Computed values

With r2SCAN+rVV10, we obtain for B2 HoMg(100)/sulvanite-type Cu₃TaTe₄(100) a shortest nearest-neighbor distance across the interface of 2.62 angstrom and a dipole-induced potential shift at the interface of -1.10 eV.
With DD-RSH-CAM, we obtain for Al-site Si (Si_Al) in Al₂Ag₂Se₃S (C2) a transition level ε(+/-) measured from the VBM of 2.78 eV and a transition level ε(+/-) measured down from the CBM of 0.34 eV.
Calculations on Zn₂In₃Ga₇ intermetallic (P2/m) with DFT-r2SCAN yield a n(Zn 3d) per atom summed over filled states of 9.9, a band center ε_3d − EF of occupied Zn states of -7.86 eV, a n(In 5s) per atom summed over filled states of 1.3, a band center ε_5s − EF of occupied In states of -4.51 eV, a n(In 5p) per atom summed over filled states of 1.7 and a band center ε_5p − EF of occupied In states of -3.88 eV.
With DFT-r2SCAN, we obtain for LaPd₄Zn₈ intermetallic (I4/mmm) a DOS at the Fermi level of 0.47 per eV per atom.
Calculations on KBC₃F₅ (P2₁/c) with DFT-r2SCAN yield an average K Bader charge of 0.93 e, an average B Bader charge of 2.39 e, an average C Bader charge of 0.21 e and an average F Bader charge of -0.79 e.
Calculations on C₂₂H₃₄N₂Ni₂O₂₀ (P1̄) with r2SCAN+rVV10 yield an electron DOS mass mde of 6.4 m_0, an effective density of states for electrons at T = 300 K of 4e+20 per cm³, a gap to the next-higher conduction band in the same spin channel of 0.01 eV, an E_CBM(opposite spin) − E_CBM of 0.00 eV, a m*_DOS,h of 17 m_0 and a VB effective density of states at 300 K of 1.8e+21 per cm³.
Calculations on the potassium thallium nickel fluoride KTlNiF₆ (P3̄1c) with r2SCAN+U yield a valence-band separation Ev1 − Ev2 within the VBM spin channel of 0.00 eV and an E_VBM − E_VBM(opposite spin) of 0.12 eV.
With r2SCAN+rVV10 with HSE06 band edges, we obtain for a Te monovacancy (V_Te) in magnesium cadmium telluride MgCd₃Te₄ (I4̄2m) (growth conditions giving the lowest defect formation energy) a midgap formation energy of 1.91 eV.
With DFT-r2SCAN, we obtain for GeSi₉ (I4̄) a minimum optical phonon frequency ω_min at the Γ point (imaginary modes negative) of 158.9 1/cm, an average κL at 300 K of 56.43 W m-1 K-1, a κph(300 K) perpendicular to the c axis of 56.37 W m-1 K-1, a lattice thermal conductivity parallel to c (300 K) of 56.55 W m-1 K-1 and a lattice thermal conductivity (κxx + κyy + κzz)/3 at 300 K with one isotope per element of 61.43 W m-1 K-1. When Si0.9Ge0.1 (alloy, Fd-3m) is measured, the thermal conductivity is 10 W/(m K) (323 K, approximate value, thin film).
With DFT-r2SCAN, we obtain for Sc₃In₂Ga intermetallic (P4/mmm) a Vzz(In) of -12.6 ×10²¹ V/m², an In-site field-gradient asymmetry parameter of 0.00, a modulus of the indium nuclear quadrupole coupling e²Qq/h of 236 MHz, a highest nuclear quadrupole resonance frequency of indium of 39.3 MHz, a Vzz(Ga) of -8.98 ×10²¹ V/m² and a Ga-site field-gradient asymmetry parameter of 0.00.
With DFT-HSE06, we obtain for a substitutionally disordered alloy of MoₓRu₁₋ₓS₂ (x = 0.85) (R3m) a computed energy band gap of 0.70 eV.
With r2SCAN with HSE06's shift, we obtain for amorphous As46Sb24Te25Se5 (remark: a learned potential made the glass) a refractive index n at λ = 1550 nm of 4.823.
With DFT-r2SCAN, we obtain for Hf₄RhCd intermetallic (P4/mmm) an electron-phonon resistivity at 300 K of 31.9 μΩ cm.
Calculations on Bi₄Ti₃O₁₂ (bismuth titanate) (Pc) with DFT-r2SCAN yield a Bi a-axis RMS displacement at 298 K of 0.101 angstrom, an rms displacement of Bi along the b axis at 298 K of 0.090 angstrom, an rms vibrational amplitude of bismuth in the c direction at 298 K of 0.087 angstrom, a Ti a-axis RMS displacement at 298 K of 0.080 angstrom, an rms displacement of Ti along the b axis at 298 K of 0.071 angstrom and an rms vibrational amplitude of titanium in the c direction at 298 K of 0.069 angstrom.
Calculations on Sn-site Nb (Nb_Sn) in SnBiSbO₆ (P312) with r2SCAN with HSE06 band edges (remark: further charges may be stable) yield a transition level ε(+/0) measured from the VBM of 2.48 eV.
Calculations on Rh₄Fe intermetallic (R3̄m) with BEEF-vdW yield an electronic density of states near the Fermi level (within about 0.2 eV) of 1.284 states/eV per atom, a spin polarisation near the Fermi level of -8.34 % and a largest local spin magnetic moment μ_spin of 2.660 μ_B.
With r2SCAN+rVV10 shifted to the HSE06 gap, we obtain for the potassium indium bromide K₃InBr₄ (I4/mmm) a refractive index perpendicular to the c axis at 589 nm of 1.99 and a c-axis refractive index at 589 nm of 1.86.
Calculations on the strontium ruthenium oxide SrRuO₄ (I4₁/amd) with DFT-r2SCAN yield a n(Ru 4d) per atom summed over filled states of 5.4, a centre of gravity of the occupied Ru 4d states with respect to the top of the valence band of -5.79 eV, a n(O 2p) per atom summed over filled states of 4.8 and a centre of gravity of the occupied O 2p states with respect to the top of the valence band of -3.83 eV.
With DFT-PBEsol, we obtain for Pt₅Cu₂Al₇ intermetallic (Cmmm) ((001)-plane biaxial strain: -2.4%) (remark: doubtful) a total energy per atom referenced to zero strain of 9.264 meV per atom.
Calculations on TiMnRh₂ intermetallic (P4/mmm) with PET-OMat-S (machine-learned potential) (remark: not the ground state) yield a polycrystalline shear modulus in the Voigt-Reuss-Hill approximation of 67.57 GPa, a modulus of elasticity (Hill average) of 175.9 GPa, an elastic modulus C11 of 216.9 GPa, an elastic modulus C12 of 71.56 GPa, an elastic modulus C13 of 141.1 GPa and an elastic modulus C33 of 225.3 GPa.
Calculations on TaPd₄Pt₄ intermetallic (I4/mmm) with DFT-r2SCAN yield a ratio of absorption cross-section to particle volume for a small sphere suspended in water at wavelengths of 400 to 700 nm of 10 μm²/μm³ and a ratio of absorption cross-section to particle volume for a small sphere suspended in water at wavelengths of 700 to 1350 nm of 3.9 μm²/μm³.
With DFT-HSE06, we obtain for olivine-type Mg2SiS4 (Pnma) a computed energy band gap of 4.03 eV.
Calculations on vanadium-site Si (Si_V) in bismuth vanadium oxide Bi₄V₂O₁₁ (P1̄) with r2SCAN with HSE06 band edges (remark: further charges may be stable) yield a transition level ε(0/-) measured from the VBM of 0.75 eV and a transition level ε(0/-) measured down from the CBM of 2.55 eV.
With r2SCAN with spin–orbit coupling, we obtain for holes in beta-hafnium molybdate a highest power factor normalised by the relaxation time at 300 K of 14 ×10¹⁰ W/(m K² s), a highest power factor normalised by the relaxation time at 600 K of 18 ×10¹⁰ W/(m K² s) and a highest power factor normalised by the relaxation time at 900 K of 18 ×10¹⁰ W/(m K² s).